Computed values

Crystal; Space group; Theory; Result
SnAu3Sb2; No. 139; DFT (r2SCAN); "Au 5d electron count per atom (filled states) 9.6; Au 5d-band center vs. EF (occupied states) -4.80 eV; Sn 5s electron count per atom (filled states) 1.8; Sn 5s-band center vs. EF (occupied states) -6.91 eV; Sn 5p electron count per atom (filled states) 2.4; Sn 5p-band center vs. EF (occupied states) -3.57 eV"
NbTlKCl6; No. 163; r²SCAN+rVV10; "K 3p electron count per atom (filled states) 6.0; centroid of the occupied K 3p PDOS (E_VBM = 0) -13.83 eV; Tl 6s electron count per atom (filled states) 2.0; centroid of the occupied Tl 6s PDOS (E_VBM = 0) -4.68 eV; Tl 6p electron count per atom (filled states) 0.7; Nb 4d electron count per atom (filled states) 3.5"
NiFe5(PO4)6; P1; r²SCAN+U; "O 2p electron count per atom (filled states) 5.1; centroid of the occupied O 2p PDOS (E_VBM = 0) -3.03 eV"
Rh2Ca3Ge4; No. 12; DFT (r2SCAN); "Rh 4d electron count per atom (filled states) 8.5; Rh 4d-band center vs. EF (occupied states) -2.82 eV; Ge 4s electron count per atom (filled states) 1.6; Ge 4s-band center vs. EF (occupied states) -8.70 eV; Ge 4p electron count per atom (filled states) 3.2; Ge 4p-band center vs. EF (occupied states) -2.84 eV"
InZnYTe3; No. 63; r²SCAN+rVV10; "Te 5s electron count per atom (filled states) 1.8; centroid of the occupied Te 5s PDOS (E_VBM = 0) -11.16 eV; Te 5p electron count per atom (filled states) 4.6; centroid of the occupied Te 5p PDOS (E_VBM = 0) -2.56 eV"
ordered Mg3.5Zn0.5Pd; No. 156; DFT (r2SCAN); "Pd 4d electron count per atom (filled states) 9.7; Pd 4d-band center vs. EF (occupied states) -3.22 eV; Zn 3d electron count per atom (filled states) 10; Zn 3d-band center vs. EF (occupied states) -7.55 eV"
GaSr3Na3P4; No. 186; r²SCAN+rVV10; "Ga 4s electron count per atom (filled states) 1.0; centroid of the occupied Ga 4s PDOS (E_VBM = 0) -7.19 eV; Ga 4p electron count per atom (filled states) 2.1; P 3p electron count per atom (filled states) 4.6; centroid of the occupied P 3p PDOS (E_VBM = 0) -1.44 eV"
RhZnSr3O6; No. 167; DFT (r2SCAN); "Zn 3d electron count per atom (filled states) 9.9; Zn 3d-band center vs. EF (occupied states) -5.70 eV; Rh 4d electron count per atom (filled states) 7.0; Rh 4d-band center vs. EF (occupied states) -3.32 eV; O 2p electron count per atom (filled states) 5.2; O 2p-band center vs. EF (occupied states) -2.95 eV"